rhombohedral antimony (R-3m) / PBEsol / basal-plane Drude plasma energy ħω_p 2.734 eV / intraband plasma frequency ωp (E ∥ c) 1.932 eV / mean ρ0 × λ over crystal directions 72.66 10⁻¹⁶ Ω m² / basal-plane resistivity scaling figure of merit (ρ0λ) 62.61 10⁻¹⁶ Ω m² / ρλ product along [001] 107.0 10⁻¹⁶ Ω m²
Zr2HfC3 (P-3m1) / PBEsol (remark: doubtful) / basal-plane Drude plasma energy ħω_p 3.249 eV